Calculated properties

β-Ga2O3, carbon-zirconium pair (CO–ZrGa) by HSE06 -> binding energy (Fermi level in the middle of the gap, positive = bound) -1.26 eV, binding energy (Fermi level at the conduction band minimum, positive = bound) 0.71 eV, binding energy (neutral defects, positive = bound) 0.29 eV